Task: estimate the r2SCAN+rVV10 result for Mg5S3Te2 (#71).
Answer: unit cell volume 416.9 Å³ and number of atoms in the cell 20

Q: What does r²SCAN give for WMo (#65)?
A: The unit cell volume is 63.11 Å³ and the number of atoms in the cell is 4.

Q: What does r²SCAN give for MgS (#160)?
A: The unit cell volume (hexagonal axes, 18 atoms) is 408.4 Å³ and the volume per atom is 22.69 Å³.

Task: estimate the r²SCAN result for Ca3CoNi8 (R-3m).
Answer: unit cell volume (hexagonal axes, Z = 3) 514.4 Å³ and volume per atom 14.29 Å³

Task: estimate the r²SCAN result for Zr2Rh2BiAs (#6).
Answer: unit cell volume (Z = 4) 487.2 Å³ and volume per atom 20.30 Å³

Q: What does rVV10 give for Ge2Bi2S5 (#160)?
A: The unit cell volume (hexagonal axes) is 677.5 Å³ and the number of atoms in the cell is 27.

Task: estimate the PBE+U result for K2CdFeF6 (#123).
Answer: unit cell volume (Z = 1) 163.7 Å³ and volume per atom 16.37 Å³

Task: estimate the r²SCAN result for CsYTe2 (#63).
Answer: unit cell volume (Z = 4) 636.3 Å³